Calculated properties

Q: What does HSE06 give for CaMg3F8 (Pm-3m)?
A: The cell volume V (Z = 1) is 131.0 Å³ and the volume per atom is 10.92 Å³.

Q: What does HSE06 give for InS (P41212)?
A: The cell volume V is 539.3 Å³ and the number of atoms in the cell is 16.

Task: estimate the HSE06 result for AlTe (C2/m).
Answer: cell volume V (Z = 2) 98.24 Å³

Task: estimate the r2SCAN+U+rVV10 result for Co2ZrNbF12 (R-3).
Answer: cell volume V (hexagonal axes) 637.4 Å³, number of atoms in the cell 48 and volume per atom 13.28 Å³

Task: estimate the PBEsol result for Ni3Sb (Pmmn).
Answer: cell volume V (8 atoms) 99.20 Å³ and volume per atom 12.40 Å³

Task: estimate the r²SCAN result for CoPd5Ge3 (Amm2).
Answer: cell volume V (18 atoms) 266.9 Å³

Q: What does r2SCAN+rVV10 give for GdAgTe2 (P-421m)?
A: The cell volume V (Z = 2) is 238.5 Å³.

Q: What does r²SCAN give for BN (F-43m)?
A: The cell volume V (8 atoms) is 46.97 Å³ and the volume per atom is 5.871 Å³.

Task: estimate the PBEsol result for layered LiVO2 (R-3m).
Answer: cell volume V (hexagonal axes, Z = 3) 100.6 Å³

Task: estimate the r²SCAN result for Ni2Ga (C2/m).
Answer: cell volume V (Z = 4) 136.3 Å³

Q: What does PET-OMat-S (machine-learned potential) give for GaAlPAs (P3m1)?
A: The cell volume V is 88.86 Å³ and the number of formula units Z is 1.

Task: estimate the LDA result for ZnTaNbN4 (Imma).
Answer: cell volume V 321.0 Å³ and number of formula units Z 4